Crystal; Case; Method; Remark; Result
amorphous ZrO2; interstitial Cl; HSE06; "this method missed its lab check; a learned potential made the glass"; standard deviation over sites of the vertical charge transition level above the VBM, charge 0 to -1 0.46 eV
amorphous HfSiO4; S on Hf's site; HSE06; "this method missed its lab check; a learned potential made the glass; often inside a band"; standard deviation over sites of the vertical charge transition level above the VBM, charge +1 to +2 0.14 eV
a-Si0.3333O0.6667; point defect W(Si); HSE06; "this method missed its lab check; a learned potential made the glass; HSE06 spreads holes too much in silica"; "standard deviation over sites of the vertical charge transition level above the VBM, charge +2 to +1 0.48 eV; standard deviation over sites of the vertical charge transition level above the VBM, charge +1 to +2 0.56 eV; standard deviation over sites of the vertical charge transition level above the VBM, charge +1 to 0 0.44 eV; standard deviation over sites of the vertical charge transition level above the VBM, charge 0 to +1 0.28 eV; standard deviation over sites of the vertical charge transition level above the VBM, charge -1 to 0 0.62 eV"
amorphous Al2O3; Sn on Al's site; HSE06; "this method missed its lab check; a learned potential made the glass"; "standard deviation over sites of the vertical charge transition level above the VBM, charge +1 to 0 0.33 eV; standard deviation over sites of the vertical charge transition level above the VBM, charge 0 to +1 0.41 eV; standard deviation over sites of the vertical charge transition level above the VBM, charge 0 to -1 0.28 eV; standard deviation over sites of the vertical charge transition level above the VBM, charge -1 to 0 0.45 eV"
a-Sr0.2Ti0.2O0.6; point defect C(i); HSE06; "this method missed its lab check; a learned potential made the glass"; "standard deviation over sites of the vertical charge transition level above the VBM, charge +1 to +2 0.58 eV; standard deviation over sites of the vertical charge transition level above the VBM, charge 0 to +1 0.47 eV; standard deviation over sites of the vertical charge transition level above the VBM, charge -1 to 0 0.51 eV; standard deviation over sites of the vertical charge transition level above the VBM, charge -1 to -2 0.36 eV; standard deviation over sites of the vertical charge transition level above the VBM, charge -2 to -1 0.55 eV"
a-Hf0.3333O0.6667; point defect Ag(Hf); HSE06; "this method missed its lab check; a learned potential made the glass"; "standard deviation over sites of the vertical charge transition level above the VBM, charge 0 to -1 0.41 eV; standard deviation over sites of the vertical charge transition level above the VBM, charge -1 to -2 0.28 eV; standard deviation over sites of the vertical charge transition level above the VBM, charge -2 to -1 0.30 eV; standard deviation over sites of the vertical charge transition level above the VBM, charge -2 to -3 0.35 eV; standard deviation over sites of the vertical charge transition level above the VBM, charge -3 to -2 0.27 eV"
a-La0.1818Hf0.1818O0.6364; holes trapped by the film itself; HSE06; "this method missed its lab check; a learned potential made the glass"; standard deviation over sites of the vertical charge transition level above the VBM, charge +1 to 0 0.18 eV
amorphous Si3N4; interstitial Cu; HSE06; "this method missed its lab check in oxides; a learned potential made the glass; only 2 of 6 sites gave a value"; "standard deviation over sites of the vertical charge transition level above the VBM, charge +2 to +1 0.27 eV; standard deviation over sites of the vertical charge transition level above the VBM, charge +1 to +2 0.25 eV"
a-In0.1429Ga0.1429Zn0.1429O0.5714; point defect Sr(In); HSE06; "this method missed its lab check; a learned potential made the glass"; standard deviation over sites of the vertical charge transition level above the VBM, charge 0 to -1 0.30 eV